First-principles data

Compound & Symmetry & System & Method & Remark & Result \\
\hline
YGaN2 & P3m1 & - & HSE06@PBE & - & calculated band gap 2.40 eV \\
ZnMg$_8$N$_6$ & #193 & at 300 K & DFT-r2SCAN & - & volumetric heat capacity at constant volume 2.52 MJ/(m³ K); force from third-order IFCs as % of that from second-order IFCs at classical thermal displacements 16 \\
U4Ru7Ge6 & Im-3m & - & DFT-r2SCAN & - & theoretical density 12 g/cm³ \\
Ag$_3$GeF$_9$ & #15 & - & DFT-r2SCAN & - & elastic stiffness constant C$_{46}$ 2.3 GPa \\
Mo$_4$BiCs$_5$O$_{16}$ & #15 & Bi$_{Mo}$, site 8f at 0.21 0.31 0.64 & DFT-HSE06 & - & (2+/3+) triple donor level above the valence band 1.02 eV; (2+/3+) triple donor level below the conduction band 3.85 eV; (-/0) acceptor level above the valence band 2.12 eV; (-/0) acceptor level below the conduction band 2.75 eV \\
NaCd2InS4 & I-42m & - & DFT (LDA) & doubtful: it includes the strain energy of another functional's geometry & E$_f$ -0.79 eV/atom \\
PaAgKTe$_3$ & #63 & - & r²SCAN+rVV10 & - & magnetic moment per atom 0.00 μ_B/atom \\
Tl2PrNdS4 & P2/m & - & r²SCAN+rVV10 shifted to the HSE06 gap & 4f levels left out & calculated excess of the optical onset over the energy gap 0.84 eV; threshold energy for direct absorption of 10 per micrometer 3.80 eV; α at 589 nm (direct transitions only) 0.00 per μm; photovoltaic efficiency limit of a 0.5 μm film from direct optical transitions 3.4 % \\
PtC$_2$N$_2$H$_8$Cl$_2$ & #2 & - & r²SCAN+SOC & - & valence-band spin splitting 0.00 meV; valence-band spin-splitting strength α$_v$ 0.00 eV Å; spin splitting Δ$_{CB}$ 0.00 meV; conduction-band spin-splitting constant α 0.00 eV Å \\
CuC$_6$O$_4$N$_8$H$_4$ & #2 & - & r²SCAN+rVV10 & - & valence-band effective DOS at 300 K 3.9e+20 cm^-3; VB1–VB2 splitting in the spin channel of the VBM 0.06 eV \\
potassium trichlorocadmate & #62 & - & r²SCAN and r²SCAN+rVV10 & - & static dielectric constant 7.1 \\
KSbClF$_3$ & #61 & - & DFT-r2SCAN & - & F$_{vib}$ including zero-point energy at 50 K 37 meV/atom; F$_{vib}$ including zero-point energy at 100 K 32 meV/atom; F$_{vib}$ including zero-point energy at 200 K 11 meV/atom; F$_{vib}$ including zero-point energy at 298 K -19 meV/atom; F$_{vib}$ including zero-point energy at 600 K -154 meV/atom; F$_{vib}$ including zero-point energy at 1000 K -391 meV/atom \\
1L-BiOBr/W(110) interface & - & - & r²SCAN+rVV10 with HSE06 band edges & this method failed a lab check: a barrier's change between two contacts, against spectra & Schottky barrier height for holes 3.656 eV \\
C$_6$H$_4$BrClO & #14 & - & r²SCAN+rVV10 & - & DOS effective mass m$_d$* of the conduction band 3.5 m_0; effective density of states in the conduction band at 300 K 1.7e+20 cm^-3; energy separation between the two lowest conduction bands 0.00 eV; hole effective mass m$_p$* 4.1 m_0; effective hole mass for density of states calculations 4.4 m_0; valence-band effective DOS at 300 K 2.3e+20 cm^-3 \\
ScHf3C4 & P2/c & - & DFT-r2SCAN & - & hyperbolic bandwidth 0.00 eV; average interband ε₂ between 800 and 2500 nm 24 \\
LTT NiLa$_2$O$_4$ & - & (100) face, half a layer of O termination above O & r²SCAN+U & - & surface formation energy 1.08 J m-2 \\